DFT results

We ran r2SCAN on PbCe2ThGe4O16 (No. 1) and found that its B0 is 128 GPa.

When La2Rh4InGa3 (No. 115) is calculated with r2SCAN, the B0 is 121 GPa.

We ran PET-OMat-S (machine-learned potential) on SnSi5 (No. 13) and found that its B0 is 75 GPa.

When half-Heusler HfIrAs is calculated with PBEsol, the B0 is 178 GPa.

We ran r2SCAN+rVV10 on CaNi2Si2 (No. 139) and found that its B0 is 118 GPa.

We ran r2SCAN on Li13Sn5 (No. 164) and found that its B0 is 31 GPa.

When BaCa2Pb (No. 63) is calculated with HSE06, the B0 is 22 GPa.

We ran r2SCAN on CaLaPt4Sn2 (No. 187) and found that its B0 is 96 GPa.

When La10Si8O3 (P6/mmm) is calculated with r2SCAN, the B0 is 84 GPa.

When CrIr2Rh (P4/mmm) is calculated with PET-OMat-S (machine-learned potential), the B0 is 279 GPa.

When TiMoSi (No. 62) is calculated with r2SCAN, the B0 is 195 GPa.

When BGa4P4Sb (No. 160) is calculated with PBEsol, the B0 is 82 GPa.